Computed values

Q: What does DD-RSH-CAM give for S on P's site in HgPbP14 [Pnma] (site 8d at 0.14 0.05 0.14)?
A: The transition level ε(+1/−1) measured from the VBM is 1.63 eV and the transition level ε(+1/−1) measured down from the CBM is 0.48 eV.

Task: estimate the r²SCAN result for tetragonal Fe₃Rh [P4/mmm, tetragonal].
Answer: on-site magnetic moment m_Rh 0.97 μB